Q: What does r²SCAN+U+V give for monoclinic AgMn₂AlTe₄ [C2] (element: Mn)?
A: The average Hubbard interaction ⟨U⟩ by the linear-response (LR) method at the r2SCAN level is 4.56 eV and the average intersite interaction V with the ligands from r2SCAN linear-response theory is -0.07 eV.